DFT results

When PbLiSeI (R3m) is calculated with r2SCAN+rVV10, the effective hole mass parallel to the ab plane is 1.1 m_0 and the m*h,∥c is 0.47 m_0.
We ran DFT (r2SCAN) on AgInSe₂O₆ (Pnma) and found that its effective hole mass parallel to b is 2.0 m_0.
When CaKF₃ (Pnma) is calculated with DFT (r2SCAN), the effective hole mass parallel to b is 17 m_0, the m*h,∥c is 17 m_0 and the a-axis hole mass mh,a is 18 m_0.
We ran r2SCAN+rVV10 on Ag₂CeRb₂Te₄ (C2/m) and found that its effective hole mass parallel to b is 0.38 m_0, its a-axis hole mass mh,a is 4.4 m_0 and its mh* (⊥ ab plane) is 38 m_0.
When NaGe₃AsP₂ (Pmc2₁) is calculated with DFT (r2SCAN), the m*h,∥c is 0.51 m_0, the effective hole mass parallel to b is 1.2 m_0 and the a-axis hole mass mh,a is 1.3 m_0.
When TiTlCs₂OF₅ (I4mm) is calculated with DFT (r2SCAN), the effective hole mass parallel to the ab plane is 5.7 m_0 and the m*h,∥c is 0.38 m_0.
We ran r2SCAN+U on MnBiCa₂O₆ (C2/m) and found that its m* of holes at 17° from the normal to (100) is 1.8 m_0, its effective hole mass parallel to b is 2.3 m_0 and its hole eff. mass (17° from c) is 5.1 m_0.
When Ba3In2(HPO3)6 (R-3) is calculated with DFT (r2SCAN), the effective hole mass parallel to the ab plane is 5.0 m_0 and the m*h,∥c is 3.5 m_0.